Formula, Space group, Functional, Density of states at the Fermi energy [per eV per atom]
Sc4PdCu2In, R-3m, DFT-r2SCAN, 0.74
La2MgNi2, Immm, DFT-r2SCAN, 0.85